First-principles data

U₂Ru₃Be [R3̄m] was studied in r²SCAN, where its net magnetization equals 0.29 T and its spin polarization at EF equals 46 %.

Measurements on CrO2 (rutile, P42/mnm) find a saturation magnetisation of 0.616 T. CrO₂ (chromium dioxide) [Pnma] was studied in r²SCAN+U, where its net magnetization equals 0.75 T and its spin polarization at EF equals 100 %.

Within r²SCAN, Sc₄ZrPd₅ [P4/mmm] is found to have a net magnetization of 0.043 T and a spin polarization at EF of 5 %.

Zr₆CoGa₂ [P6̄2m] was studied in r²SCAN, where its net magnetization equals 0.083 T and its spin polarization at EF equals -10 %.

Within r²SCAN+rVV10, KNpSnBr6 [P-31c] is found to have a net magnetization of 0.14 T.

La₆NiSn₂ [P6̄2m] was studied in r²SCAN, where its net magnetization equals 0.081 T and its spin polarization at EF equals 82 %.

Cs₃Ce₂YS₆ [C2/m] was studied in r²SCAN+rVV10, where its net magnetization equals 0.064 T.

Within r²SCAN, TaCo₂Ir [I4̄m2] is found to have a net magnetization of 0.58 T and a spin polarization at EF of -42 %.

Within r²SCAN, Sr₂La₂MgRuO₈ [P4/mmm] is found to have a net magnetization of 0.010 T and a spin polarization at EF of -50 %.

Within r²SCAN, Ca3La3Sn4 [Amm2] is found to have a net magnetization of 0.027 T and a spin polarization at EF of -26 %.

Na₃GdCl₆ [R3] was studied in r²SCAN+rVV10, where its net magnetization equals 0.32 T.

Within r²SCAN, RhPd₂In₃ [P4/mmm] is found to have a net magnetization of 0.015 T and a spin polarization at EF of 9 %.

SrCoPuO5 [C2/c] was studied in r²SCAN+U, where its net magnetization equals 0.48 T.

CsV₃[BP₂O₈(OH)₂]₂·2H₂O [C2/m] was studied in r²SCAN+U, where its net magnetization equals 0.17 T.

CsSrMoF₆ [Imma] was studied in r²SCAN+U, where its net magnetization equals 0.21 T.

LaFeGe₃ [I4mm] was studied in r²SCAN, where its net magnetization equals 0.14 T and its spin polarization at EF equals 6 %.

CsCr(PO₄)₂ [P3̄] was studied in r²SCAN+U, where its net magnetization equals 0.064 T and its spin polarization at EF equals 100 %.

Within r²SCAN+rVV10, K₂PaNpSe₄ [P2/m] is found to have a net magnetization of 0.30 T and a spin polarization at EF of 100 %.

Sr₆Co₅O₁₅ [C2] was studied in r²SCAN+U, where its net magnetization equals 0.036 T.

Within r²SCAN+U, AgCu₆VMo₅O₂₄ [P1] is found to have a net magnetization of 0.045 T.

Within r²SCAN, CaCu5-type YFe₅ [P6/mmm] is found to have a net magnetization of 1.58 T and a spin polarization at EF of -65 %.

Within r²SCAN+rVV10, K2NaCu2Br6 [C2/m] is found to have a net magnetization of 0.035 T and a spin polarization at EF of -100 %.

Y4Al3Sn [Pmm2] was studied in r²SCAN, where its net magnetization equals 0.066 T and its spin polarization at EF equals 3 %.

Ba₁₀MgMn₆O₂₄F₂ [P1] was studied in r²SCAN+U, where its net magnetization equals 0.22 T.

KAg₇Br₁₂ [Im3̄] was studied in r²SCAN+rVV10, where its net magnetization equals 0.024 T and its spin polarization at EF equals 0.0 %.

Within r²SCAN, Sr2Cu3O4I2 [I4/mmm] is found to have a net magnetization of 0.053 T.

K₆NiBr₈ [Fm3̄m] was studied in r²SCAN+U+rVV10, where its net magnetization equals 0.044 T.

Within r²SCAN, ZnPuF₆·3H₂O [C2/c] is found to have a net magnetization of 0.28 T.

Gd₂NiPtO₆ [P2₁/c] was studied in r²SCAN+U, where its net magnetization equals 0.20 T.

Within r²SCAN+U, Ra4YMn3O12 [R-3m] is found to have a net magnetization of 0.32 T and a spin polarization at EF of 93 %.

Ta₂NbFe₈Al [P3m1] was studied in r²SCAN, where its net magnetization equals 1.17 T and its spin polarization at EF equals 25 %.

Na₃Np₂VN₆ [C2/m] was studied in r²SCAN, where its net magnetization equals 0.30 T.